Calculated properties

r²SCAN+rVV10, from the Fermi surface predicts that LuSc3Mn4Si4 (lutetium scandium manganese silicide) (space group Pm) has a mean free-carrier plasma frequency ωpl of 1.46 eV.
r²SCAN, from the Fermi surface gives Ca2Cu (space group Pnma) a mean free-carrier plasma frequency ωpl of 3.34 eV.
r²SCAN+rVV10, from the Fermi surface gives CaRu2As2 (calcium ruthenium arsenide) (space group I4/mmm) a mean free-carrier plasma frequency ωpl of 3.89 eV.